Calculated properties

## Ba1 Cu2 Mg1 (R-3m)
DFT (PBEsol) results
volume of the conventional unit cell (hexagonal axes): 285.9 Å³
number of formula units Z: 3

## Ba1 O8 S1 Se1 Sr1 (P3m1)
MACE-MPA-0 (machine-learned potential) results
volume of the conventional unit cell: 222.3 Å³
number of formula units Z: 1
volume per atom: 18.52 Å³

## Mg1 O8 Zn7 (P3m1)
HSE06 hybrid DFT results
volume of the conventional unit cell: 190.7 Å³
number of formula units Z: 1
volume per atom: 11.92 Å³

## Cu7 Ir1 Zn3 (Cm)
r2SCAN meta-GGA results
volume of the conventional unit cell (22 atoms): 280.9 Å³

## Au2 Mg1 Se3 Sn1 Te1 (Cm)
DFT (PBEsol) results
volume of the conventional unit cell (16 atoms): 440.4 Å³

## Bi1 Ga3 P2 (P3m1)
DFT (PBEsol) results
volume of the conventional unit cell: 141.6 Å³
number of formula units Z: 1
volume per atom: 23.61 Å³

## Fe1 S6 Ta2 (C2/m)
r²SCAN+U+rVV10 results
volume of the conventional unit cell: 362.9 Å³
number of formula units Z: 2

## C2 Cr4 Ga1 S1 (P-6m2)
r2SCAN meta-GGA results
volume of the conventional unit cell (8 atoms): 94.08 Å³